Crystal  Space group  Case  Method  Result
rhombohedral LaGaO3  R-3c  temperature: 300, grain: 20, mass of: Ga, mass: 27.0  Boltzmann equation in r²SCAN, with Ga's mass set to 27  wave-like tunneling fraction of the lattice thermal conductivity at 300 K from the Boltzmann transport equation in r2SCAN with the mass of one element altered 15 %; 4-phonon to total scattering rate ratio τ_4ph⁻¹/τ_tot⁻¹ for heat-carrying modes with one element's mass rescaled (phonon BTE, r2SCAN, 300 K) 16 %; phonon mean free path at 50% cumulative lattice thermal conductivity at 300 K (BTE, r2SCAN, one element's mass changed) 2.3 nm; direction-averaged κ_L (20 nm grains, 300 K, r²SCAN phonon BTE, one element's mass changed) 3.54 W/m·K
HfTiO4  Pca21, No. 29  temperature: 300, mass of: Ti, mass: 207.0  Boltzmann equation in r²SCAN, with Ti's mass set to 207  wave-like tunneling fraction of the lattice thermal conductivity at 300 K from the Boltzmann transport equation in r2SCAN with the mass of one element altered 19 %; 4-phonon to total scattering rate ratio τ_4ph⁻¹/τ_tot⁻¹ for heat-carrying modes with one element's mass rescaled (phonon BTE, r2SCAN, 300 K) 9 %; phonon mean free path at 50% cumulative lattice thermal conductivity at 300 K (BTE, r2SCAN, one element's mass changed) 6.2 nm